crystal	space group	system	functional	remark	result
U2Ni3Al	P6_3/mmc	(10-10) facet, 8.9 Å film	r2SCAN meta-GGA	-	theoretical electronic band gap 0.00 eV
YCo2Sb2	I4/mmm	-	r2SCAN meta-GGA	-	mean imaginary part of the interband dielectric function from 800 to 2500 nm 21
TlF	P4/nmm	-	r2SCAN+rVV10	-	energy separation ΔE to the next valence band 1.02 eV
Rb6OBr4	R-3c	holes	HSE06 + spin-orbit coupling	The holes are so heavy that they may hop rather than move in bands, which the calculation assumes	maximum PF/τ at 300 K 1.1 ×10¹⁰ W/(m K² s); maximum PF/τ at 600 K 0.68 ×10¹⁰ W/(m K² s); maximum PF/τ at 900 K 0.47 ×10¹⁰ W/(m K² s)
Cu2HgPbS4	I-42m	-	WC	-	wavenumber of the lowest-lying optical phonon at the Brillouin zone centre (negative if imaginary) 42.65 cm⁻¹
chalcopyrite BeGeP2	-	at 300 K	r2SCAN meta-GGA	-	lattice contribution to the thermal conductivity along a within one grain of size 100 nm 16 W/m·K; b-axis κph within one 100 nm crystallite 16 W/m·K; lattice contribution to the thermal conductivity along c within one grain of size 100 nm 16 W/m·K
CdGaPS	R3m	-	r2SCAN meta-GGA	signs depend on the cell's orientation	Pockels tensor component r33 -2.93 pm/V; Pockels tensor component r22 1.59 pm/V; Pockels tensor component r51 1.28 pm/V; Pockels tensor component r13 0.99 pm/V
GdVO2(SeO3)2	P2_1/m	-	HSE06 hybrid DFT	-	theoretical electronic band gap 2.75 eV
La2PdPt2	Immm	-	r2SCAN meta-GGA	-	B0 99 GPa
La8PdAl2	C2/m	-	r2SCAN meta-GGA	-	CIELAB lightness 84; CIELAB red-green coordinate a* 0.00; b* (CIELAB color) 1; CIE 1976 a,b chroma 1
LaAg2In	P6_3/mmc	-	r2SCAN meta-GGA	-	electric field gradient Vzz at La 0.87 ×10²¹ V/m²; EFG asymmetry parameter η at the La site 0.00; unsigned quadrupole coupling constant (QCC) of La 4.35 MHz; highest NQR transition frequency for La 0.932 MHz; electric field gradient Vzz at Ag 2.17 ×10²¹ V/m²; EFG asymmetry parameter η at the Ag site 0.00
CoSn3(PO4)4	Pm	-	r2SCAN+U	-	number of 3d electrons per cobalt atom in filled states 7.1; band center ε_3d − E_VBM of occupied Co states -4.09 eV; number of 5s electrons per tin atom in filled states 1.1; band center ε_5s − E_VBM of occupied Sn states -6.32 eV; number of 5p electrons per tin atom in filled states 0.9; band center ε_5p − E_VBM of occupied Sn states -7.01 eV
RbK2TlI4	P2/m	-	vdW-DF-cx	doubtful	direction-averaged hole mass mh (harmonic mean) 2.012 m0
Ti2S3	R-3	-	r2SCAN meta-GGA	metallic, and in good metals electrons carry most of the heat	B/G ratio 1.36; longitudinal sound velocity 6.83 km s⁻¹; transverse acoustic velocity 4.16 km s⁻¹; mean sound speed 4.60 km s⁻¹; Debye temperature (ΘD) 525 K; minimum lattice thermal conductivity 1.2 W/m·K
orthorhombic SiSe2	-	electrons in the conduction band	r2SCAN + spin-orbit coupling	-	(S²σ/τ)_max at T = 900 K subject to abs(S) ≥ 100 μV/K 22 ×10¹⁰ W/(m K² s)
BiTiS2	P3m1	-	r2SCAN+rVV10	-	width of the photon-energy range with hyperbolic dispersion 0.00 eV; mean imaginary part of the interband dielectric function from 800 to 2500 nm 23